First-principles data

We ran PBEsol on BaCaAu₂Sb₂ (C2/m) and found that its cell volume is 324.3 Å³ and its number of formula units Z is 2. We ran PBE0 on SrO6Br2 (C2/c) and found that its volume of the conventional unit cell (Z = 4) is 603.8 Å³ and its volume per atom is 16.77 Å³.